Simulation summary

Task: estimate the r2SCAN result for MgBiAtO6 (P312).
Answer: field gradient Vzz (Bi) -7.00 ×10²¹ V/m², field gradient's asymmetry (Bi) 0.00, quadrupole coupling size (Bi) 71.4 MHz, highest NQR line (Bi) 11.9 MHz, field gradient Vzz (Mg) 0.62 ×10²¹ V/m² and field gradient's asymmetry (Mg) 0.00

Q: What does r2SCAN give for AmRb2O4 (I4/mmm)?
A: The field gradient Vzz (Rb) is -1.17 ×10²¹ V/m², the field gradient's asymmetry (Rb) is 0.09, the quadrupole coupling size (Rb) is 3.76 MHz and the highest NQR line (Rb) is 1.88 MHz.

Q: What does r²SCAN+U give for K2CoSe2O6 (C2/m)?
A: The field gradient Vzz (K) is -1.28 ×10²¹ V/m², the field gradient's asymmetry (K) is 0.10, the quadrupole coupling size (K) is 1.87 MHz, the highest NQR line (K) is 0.936 MHz, the field gradient Vzz (Co) is 8.82 ×10²¹ V/m² and the field gradient's asymmetry (Co) is 0.68.

Task: estimate the r2SCAN result for Zn4Mg2Y (Immm).
Answer: field gradient Vzz (Y) -4.66 ×10²¹ V/m², field gradient's asymmetry (Y) 0.60, field gradient Vzz (Mg) -0.79 ×10²¹ V/m², field gradient's asymmetry (Mg) 0.11, quadrupole coupling size (Mg) 3.78 MHz and highest NQR line (Mg) 1.13 MHz

Q: What does r²SCAN+rVV10 give for AuAgBaSe2 (Cmme)?
A: The field gradient Vzz (Ag) is -2.11 ×10²¹ V/m², the field gradient's asymmetry (Ag) is 0.81, the field gradient Vzz (Ba) is 1.13 ×10²¹ V/m², the quadrupole coupling size (Ba) is 6.43 MHz and the highest NQR line (Ba) is 3.22 MHz.

Task: estimate the r2SCAN result for Ga2Zr6C (P21/c).
Answer: field gradient Vzz (Ga) 3.95 ×10²¹ V/m², field gradient's asymmetry (Ga) 0.15, quadrupole coupling size (Ga) 16.3 MHz, highest NQR line (Ga) 8.19 MHz, field gradient Vzz (C) 0.21 ×10²¹ V/m² and field gradient's asymmetry (C) 0.96

Task: estimate the r2SCAN result for Cu6SrSb4 (P-6).
Answer: field gradient Vzz (Sr) -0.71 ×10²¹ V/m², field gradient's asymmetry (Sr) 0.00, quadrupole coupling size (Sr) 5.24 MHz and highest NQR line (Sr) 0.874 MHz

Task: estimate the r2SCAN result for RhNi2Co (I4/mmm).
Answer: field gradient Vzz (Co) -1.95 ×10²¹ V/m², field gradient's asymmetry (Co) 0.00, quadrupole coupling size (Co) 19.8 MHz, highest NQR line (Co) 4.23 MHz, field gradient Vzz (Ni) -2.27 ×10²¹ V/m² and field gradient's asymmetry (Ni) 0.00

Q: What does r2SCAN give for Ga2Pd4LaCa (P-6m2)?
A: The field gradient Vzz (Ca) is -2.13 ×10²¹ V/m², the field gradient's asymmetry (Ca) is 0.00, the quadrupole coupling size (Ca) is 2.10 MHz, the highest NQR line (Ca) is 0.450 MHz, the field gradient Vzz (La) is -11.5 ×10²¹ V/m² and the field gradient's asymmetry (La) is 0.00.

Task: estimate the r²SCAN+U+rVV10 result for NH4CoBr3 (P-1).
Answer: field gradient Vzz (N) 0.22 ×10²¹ V/m², field gradient's asymmetry (N) 0.65, quadrupole coupling size (N) 0.109 MHz and highest NQR line (N) 0.099 MHz

Task: estimate the r²SCAN+rVV10 result for C8H10Ag2N6O4S (C2/c).
Answer: field gradient Vzz (Ag) -10.3 ×10²¹ V/m², field gradient's asymmetry (Ag) 0.73, field gradient Vzz (S) -0.40 ×10²¹ V/m², field gradient's asymmetry (S) 0.36, quadrupole coupling size (S) 0.664 MHz and highest NQR line (S) 0.339 MHz

Task: estimate the r2SCAN result for Li3BP2O8 (P-1).
Answer: field gradient Vzz (B) 0.31 ×10²¹ V/m², field gradient's asymmetry (B) 0.75, quadrupole coupling size (B) 0.308 MHz and highest NQR line (B) 0.168 MHz

Q: What does r2SCAN give for Al2RhLa (Cmcm)?
A: The field gradient Vzz (Al) is 2.39 ×10²¹ V/m², the field gradient's asymmetry (Al) is 0.03, the quadrupole coupling size (Al) is 8.48 MHz and the highest NQR line (Al) is 2.54 MHz.

Q: What does r2SCAN give for SnInMgLa (Pmmm)?
A: The field gradient Vzz (Sn) is 20.2 ×10²¹ V/m² and the field gradient's asymmetry (Sn) is 0.53.

Q: What does r²SCAN+U give for WRhCr2O8 (Cmmm)?
A: The field gradient Vzz (W) is -13.7 ×10²¹ V/m² and the field gradient's asymmetry (W) is 0.57.

Task: estimate the r2SCAN result for Sn2Ga2In (P4/mbm).
Answer: field gradient Vzz (In) -3.34 ×10²¹ V/m², field gradient's asymmetry (In) 0.00, quadrupole coupling size (In) 62.4 MHz, highest NQR line (In) 10.4 MHz, field gradient Vzz (Ga) -2.49 ×10²¹ V/m² and field gradient's asymmetry (Ga) 0.27

Task: estimate the r²SCAN+U result for VBO3 (P21/m).
Answer: field gradient Vzz (V) -7.03 ×10²¹ V/m², field gradient's asymmetry (V) 0.69, quadrupole coupling size (V) 8.84 MHz, highest NQR line (V) 1.80 MHz, field gradient Vzz (B) 2.84 ×10²¹ V/m² and field gradient's asymmetry (B) 0.11

Task: estimate the r²SCAN+U result for Mo2NiBaO8 (R-3).
Answer: field gradient Vzz (Ba) 0.37 ×10²¹ V/m², field gradient's asymmetry (Ba) 0.00, quadrupole coupling size (Ba) 2.12 MHz, highest NQR line (Ba) 1.06 MHz, field gradient Vzz (Ni) 0.26 ×10²¹ V/m² and field gradient's asymmetry (Ni) 0.00

Q: What does r2SCAN give for La3Mg3Pd2Au (P-62m)?
A: The field gradient Vzz (La) is 3.80 ×10²¹ V/m², the field gradient's asymmetry (La) is 0.68, the quadrupole coupling size (La) is 18.9 MHz, the highest NQR line (La) is 3.86 MHz, the field gradient Vzz (Mg) is 0.61 ×10²¹ V/m² and the field gradient's asymmetry (Mg) is 0.52.

Q: What does r²SCAN+rVV10 give for TaRb5S4F2 (Amm2)?
A: The field gradient Vzz (Ta) is 4.86 ×10²¹ V/m², the field gradient's asymmetry (Ta) is 0.84, the quadrupole coupling size (Ta) is 373 MHz, the highest NQR line (Ta) is 73.7 MHz, the field gradient Vzz (F) is -0.38 ×10²¹ V/m² and the field gradient's asymmetry (F) is 0.83.

Task: estimate the r²SCAN+rVV10 result for C16H14MnN3O4 (P-1).
Answer: field gradient Vzz (Mn) 4.03 ×10²¹ V/m², field gradient's asymmetry (Mn) 0.25, quadrupole coupling size (Mn) 32.2 MHz and highest NQR line (Mn) 9.53 MHz

Task: estimate the r2SCAN result for BaInBO3F2 (P63/m).
Answer: field gradient Vzz (O) 5.57 ×10²¹ V/m², field gradient's asymmetry (O) 0.11, quadrupole coupling size (O) 3.45 MHz, highest NQR line (O) 1.03 MHz, field gradient Vzz (F) 5.43 ×10²¹ V/m² and field gradient's asymmetry (F) 0.00

Q: What does r2SCAN give for Sn4AuPd3La2 (P-4m2)?
A: The field gradient Vzz (La) is 3.63 ×10²¹ V/m², the field gradient's asymmetry (La) is 0.34, the quadrupole coupling size (La) is 18.1 MHz and the highest NQR line (La) is 3.83 MHz.

Q: What does r2SCAN give for LaMgGa3 (Cmcm)?
A: The field gradient Vzz (La) is -3.30 ×10²¹ V/m², the field gradient's asymmetry (La) is 0.16, the quadrupole coupling size (La) is 16.4 MHz, the highest NQR line (La) is 3.52 MHz, the field gradient Vzz (Mg) is -1.57 ×10²¹ V/m² and the field gradient's asymmetry (Mg) is 0.30.

Q: What does r2SCAN give for Pt5Ti (Cmmm)?
A: The field gradient Vzz (Ti) is -1.05 ×10²¹ V/m², the field gradient's asymmetry (Ti) is 0.85, the quadrupole coupling size (Ti) is 6.29 MHz and the highest NQR line (Ti) is 1.24 MHz.

Task: estimate the r2SCAN result for Cs2Mg(SO4)2·6H2O (P21/c).
Answer: field gradient Vzz (Cs) 3.25 ×10²¹ V/m², field gradient's asymmetry (Cs) 0.78, quadrupole coupling size (Cs) 0.269 MHz, highest NQR line (Cs) 0.054 MHz, field gradient Vzz (Mg) -0.79 ×10²¹ V/m² and field gradient's asymmetry (Mg) 0.69

Q: What does r2SCAN give for Pd2As2O7 (C2/m)?
A: The field gradient Vzz (As) is 13.4 ×10²¹ V/m², the field gradient's asymmetry (As) is 0.57, the quadrupole coupling size (As) is 101 MHz and the highest NQR line (As) is 53.1 MHz.

Q: What does r2SCAN give for NiMg2Sc (Cmcm)?
A: The field gradient Vzz (Sc) is 3.09 ×10²¹ V/m², the field gradient's asymmetry (Sc) is 0.33, the quadrupole coupling size (Sc) is 16.4 MHz, the highest NQR line (Sc) is 3.48 MHz, the field gradient Vzz (Mg) is -1.08 ×10²¹ V/m² and the field gradient's asymmetry (Mg) is 0.01.

Q: What does r2SCAN give for NbTh2B6C3 (P6/mmm)?
A: The field gradient Vzz (Th) is -0.40 ×10²¹ V/m², the field gradient's asymmetry (Th) is 0.00, the quadrupole coupling size (Th) is 30.4 MHz, the highest NQR line (Th) is 9.11 MHz, the field gradient Vzz (Nb) is 6.11 ×10²¹ V/m² and the field gradient's asymmetry (Nb) is 0.00.

Task: estimate the r2SCAN result for ordered Mg0.75Zn0.25Zr3 (P4/mmm).
Answer: field gradient Vzz (Zn) -0.48 ×10²¹ V/m², field gradient's asymmetry (Zn) 0.00, quadrupole coupling size (Zn) 1.41 MHz and highest NQR line (Zn) 0.423 MHz

Task: estimate the r2SCAN result for Sc3GaS2 (Immm).
Answer: field gradient Vzz (Ga) 7.60 ×10²¹ V/m², field gradient's asymmetry (Ga) 0.42, quadrupole coupling size (Ga) 31.4 MHz, highest NQR line (Ga) 16.2 MHz, field gradient Vzz (S) 0.46 ×10²¹ V/m² and field gradient's asymmetry (S) 0.80

Task: estimate the r2SCAN result for Pt2Pd3Ca (P6/mmm).
Answer: field gradient Vzz (Ca) 3.55 ×10²¹ V/m², field gradient's asymmetry (Ca) 0.00, quadrupole coupling size (Ca) 3.51 MHz and highest NQR line (Ca) 0.751 MHz